Calculated properties

Task: estimate the crystal optics for second-harmonic generation (r2SCAN+rVV10's bands, shifted to HSE06's gap) result for RbKPdTe2 in Imm2 (wavelength: 10600).
Answer: SHG walk-off angle (best PM direction, 10600 nm fundamental) 22.5 degrees, birefringence (λ = 10600 nm) 1.143 and shortest phase-matched second-harmonic wavelength 1116 nm

Q: What does r2SCAN give for perovskite-type RbNbO3 in Amm2?
A: The ρ is 5.45 g/cm^3, the energy relative to competing phases is 28 meV per atom and the E$_{coh}$ is 5.84 eV atom⁻¹.

Task: estimate the GW (G0W0@PBE) result for B1 NaCl (at a pressure of 8 GPa).
Answer: calculated band-gap energy 8.94 eV
When NaCl (NaCl type, Fm-3m) at ambient pressure is measured, the band gap is 8.5 eV.

Q: What does PBEsol give for layered LiCoO₂ (remark: doubtful)?
A: The calculated lowest direct band-gap energy E$_{dir}$ is 1.015 eV.